At the r2SCAN+rVV10 level, H2Sn2SOI2 (Cm) shows an avg. 1NN shell distance (Sn site) of 2.569 Å.